DFT results

Ga₄Se₃S (Cm, No. 8)
functional: r²SCAN+D3(BJ)
lattice constant a: 16.05 angstrom
unit-cell parameter b: 3.712 angstrom
lattice parameter c: 6.422 angstrom
D_calc: 4.796 g/cm3
average nearest-neighbour interatomic distance: 2.405 angstrom
interaxial angle β in the conventional cell: 97.56 deg

CaIrB (C2/m, No. 12)
functional: r²SCAN
lattice constant a: 6.987 angstrom
unit-cell parameter b: 8.903 angstrom
lattice parameter c: 6.923 angstrom
D_calc: 7.500 g/cm3
average nearest-neighbour interatomic distance: 2.337 angstrom
interaxial angle β in the conventional cell: 90.58 deg

Na2MnSiSe4 (P-4)
functional: r²SCAN
lattice constant a: 6.686 angstrom
lattice parameter c: 9.479 angstrom

Ta2W4Mo (R-3m), +2.4% uniaxial strain along [0001]
functional: r²SCAN
lattice constant a: 4.477 angstrom
lattice parameter c: 20.03 angstrom
D_calc: 17.09 g/cm3
average nearest-neighbour interatomic distance: 2.735 angstrom
d_min(Mo–first shell): 2.750 angstrom
maximum distance from Mo to its first-shell neighbors: 2.829 angstrom

Ce₃AlN (Pm-3m, No. 221), Pb incorporated on the Al sublattice (PbAl), site fraction 1/7
functional: PBEsol
lattice constant a: 4.800 angstrom
average of the 12 shortest interatomic distances from the doping site: 3.430 angstrom
ΔV_atom/V_atom: 0.615 %

In3GaN4 (P-4m2)
functional: r²SCAN
lattice constant a: 3.434 angstrom
lattice parameter c: 9.805 angstrom

1T-HfS₂, at 6 GPa
functional: r²SCAN+D3(BJ)
lattice constant a: 3.542 angstrom
lattice parameter c: 5.461 angstrom
D_calc: 6.791 g/cm3
average nearest-neighbour interatomic distance: 2.504 angstrom
d_min(S–first shell): 2.504 angstrom
maximum distance from S to its first-shell neighbors: 2.504 angstrom
experiment: HfS2 (1T, P-3m1) at ambient pressure: a = 3.63 Å; HfS2 (hexagonal, P-3m1) at ambient pressure: density = 6.03 g/cm³ (theoretical density)

Al₂PSb (R3m, No. 160)
functional: HSE06
lattice constant a: 4.111 angstrom
lattice parameter c: 40.47 angstrom
D_calc: 3.477 g/cm3
average nearest-neighbour interatomic distance: 2.466 angstrom
shortest interatomic contact: 2.372 angstrom